Compound; Symmetry; Case; Theory; Remark; Result; experiment
Bi2LaO4Br; P4/mmm, No. 123; -; CAM-B3LYP; -; calculated band gap 4.85 eV; -
Th6Mn23-type Fe23Yb6; Fm-3m, No. 225; -; r²SCAN; -; "wavelength of the reflectance dip 560 nm; reflectivity at the dip 52 %"; -
Pnma HfSi(110) on P63/mmc MoTe2(0001); -; -; r2SCAN+rVV10; this method failed a lab check: work of separation; interface separation energy 0.68 J m-2; -
calcium phosphide; Ia-3, No. 206; -; r2SCAN+rVV10 shifted to the HSE06 gap; -; "linear absorption coefficient (direct transitions, 589 nm) 0.00 per μm; photovoltaic efficiency limit of a 0.5 μm film from direct optical transitions 8.8 %"; -
MoV2O8; Cmm2, No. 35; +1% uniaxial strain along [100]; r²SCAN; -; "lowest zone-centre optic mode frequency (negative when imaginary) -177.4 1/cm; average high-frequency dielectric constant 5.712; directionally averaged long-wavelength refractive index 2.390"; -
Y2TeSe2; Immm, No. 71; Br on the Se site, in the growth that favours it most; r2SCAN+rVV10 with HSE06 band edges; -; "formation energy (charge +1, Fermi level at VBM) -1.32 eV; formation energy (charge 0, Fermi level at VBM) 0.79 eV"; -
Np2MnRb3Te6; C2/m, No. 12; -; r2SCAN+rVV10; -; DOS at the Fermi level 0.23 per eV per atom; -
perovskite bismuth indate; Pna21, No. 33; Sn on the Bi site, in the growth that favours it most; r2SCAN with HSE06 band edges; -; defect formation energy E^f for a mid-gap Fermi level 1.39 eV; -
Ga8Pt3Ba3; Immm, No. 71; -; r²SCAN; metallic, and in good metals electrons carry most of the heat; "B/G ratio 1.84; v_l 3.52 km s⁻¹; transverse sound velocity 1.98 km s⁻¹; mean sound velocity v_m 2.20 km s⁻¹; Debye temperature T_D 231 K; minimum phonon thermal conductivity 0.52 W m-1 K-1"; -
rutile nickel(II) fluoride; -; -; AM05; -; "longitudinal wave velocity v_l 5.99 km s⁻¹; transverse sound speed c_T 2.96 km s⁻¹; Debye temperature T_D 434 K"; longitudinal speed of sound 6.147 km/s (rutile, 300 K, isotropic Hill average from single-crystal elastic constants, ultrasonic pulse), transverse speed of sound 3.088 km/s (rutile, 300 K, isotropic Hill average from single-crystal elastic constants, ultrasonic pulse), Debye temperature 461.9 K (rutile, 300 K, from elastic constants, from Hill average sound velocities at room temperature, ultrasonic pulse)
ordered Ga0.75Al0.25As0.5Sb0.5; Pmm2, No. 25; -0.8% biaxial strain in the (100) plane; HSE; -; lowest zone-centre optic mode frequency (negative when imaginary) 55.34 1/cm; -
PdCo2Zr3; P4/mmm, No. 123; -; r²SCAN; -; "unscreened Drude plasma energy 3.91 eV; smallest eigenvalue of the unscreened plasma frequency tensor 2.45 eV; lowest plasmon excitation energy 13.38 eV; opaque-surface solar absorptance α_sol 43 %; luminous transmittance T_lum for a 10 nm thin film 28 %; hyperbolic spectral bandwidth Δ(ħω) 0.00 eV"; -